Calculated properties

## La2Sc2O (P4/mmm)
r2SCAN, with independent particles results
film's extinction coefficient k at 193 nm: 1.51
film's refractive index n at 193 nm: 0.98
thickness for an optical density of 3 at 193 nm: 75 nm

## Zr2Co6C (Fm-3m)
r2SCAN, with independent particles results
film's extinction coefficient k at 193 nm: 2.39
film's refractive index n at 193 nm: 1.34

## LaCoGe (P4/nmm)
r2SCAN, with independent particles results
film's extinction coefficient k at 193 nm: 1.99
film's refractive index n at 193 nm: 1.48

## Ca3Pd2Ga2 (Pbcm)
r2SCAN, with independent particles results
film's extinction coefficient k at 193 nm: 1.33
film's refractive index n at 193 nm: 1.07

## V12AuGa3 (Pmmm)
r2SCAN, with independent particles results
film's extinction coefficient k at 193 nm: 2.06
film's refractive index n at 193 nm: 1.49